Formula  Space group  Theory  E_form [eV per atom]
beryllium phosphorus nitride  R3̄, No. 148  optB86b-vdW  -0.8